AgMg2InTe4 (I-42m); r2SCAN+rVV10; cell volume (Z = 2) 534.7 Å³; volume per atom 33.42 Å³
O1 Zr2 (P-3m1, No. 164); r²SCAN; volume of the unit cell 48.27 Å³; number of formula units Z 1
copper germanium telluride (Imm2, No. 44); r²SCAN; cell volume V (12 atoms) 324.6 Å³
beryllium (P63/mmc, No. 194); r²SCAN; unit-cell volume (2 atoms) 15.80 Å³